{"formula": "Ca6PtSb2", "sg": "P-62m", "xc": "r²SCAN+rVV10", "electrons per atom (filled shells, Pt 5d)": 9.5, "band centre from the Fermi level (filled shells, Pt 5d) [eV]": -2.84, "electrons per atom (filled shells, Sb 5s)": 1.8, "band centre from the Fermi level (filled shells, Sb 5s) [eV]": -9.35, "electrons per atom (filled shells, Sb 5p)": 5.0, "band centre from the Fermi level (filled shells, Sb 5p) [eV]": -2.51}
{"formula": "AgS8V4", "sg": "F-43m, no. 216", "xc": "r2SCAN", "electrons per atom (filled shells, Ag 4d)": 9.6, "band centre from the Fermi level (filled shells, Ag 4d) [eV]": -3.96, "electrons per atom (filled shells, V 3d)": 3.7, "band centre from the Fermi level (filled shells, V 3d) [eV]": -2.35, "electrons per atom (filled shells, S 3p)": 4.6, "band centre from the Fermi level (filled shells, S 3p) [eV]": -3.26}